Simulation summary

formula; symmetry; method; result
Nb5AlP2; I4/mcm, No. 140; r2SCAN; "mean Bader atomic volume of niobium 15.9 Å³; mean Bader atomic volume of aluminum 16.1 Å³; mean Bader atomic volume of phosphorus 16.4 Å³"
Cr2PSe6; P-31m, No. 162; r²SCAN+rVV10; "mean Bader atomic volume of chromium 10.3 Å³; mean Bader atomic volume of phosphorus 12.6 Å³; mean Bader atomic volume of selenium 25.8 Å³"
Ca2Ni3CuSn4; P-4m2, No. 115; r2SCAN; "mean Bader atomic volume of calcium 14.4 Å³; mean Bader atomic volume of nickel 18.0 Å³; mean Bader atomic volume of copper 17.1 Å³; mean Bader atomic volume of tin 24.8 Å³"
Sc2SnSe; Pmmn; r2SCAN; "mean Bader atomic volume of scandium 12.2 Å³; mean Bader atomic volume of tin 36.7 Å³; mean Bader atomic volume of selenium 30.7 Å³"
CsUVO6; P2_1/c, No. 14; r2SCAN; "mean Bader atomic volume of cesium 36.8 Å³; mean Bader atomic volume of uranium 14.2 Å³; mean Bader atomic volume of vanadium 7.1 Å³; mean Bader atomic volume of oxygen 16.4 Å³"
CaNi(SeO4)2; R-3, No. 148; r²SCAN+U; "mean Bader atomic volume of calcium 13.4 Å³; mean Bader atomic volume of nickel 8.8 Å³; mean Bader atomic volume of selenium 7.9 Å³; mean Bader atomic volume of oxygen 13.3 Å³"
Sc6RuAl; I4/mmm; r2SCAN; "mean Bader atomic volume of scandium 18.4 Å³; mean Bader atomic volume of ruthenium 32.9 Å³; mean Bader atomic volume of aluminum 27.6 Å³"
La4Ag2ZnAl; R-3m, No. 166; r2SCAN; "mean Bader atomic volume of lanthanum 25.5 Å³; mean Bader atomic volume of silver 29.6 Å³; mean Bader atomic volume of zinc 28.5 Å³; mean Bader atomic volume of aluminum 31.5 Å³"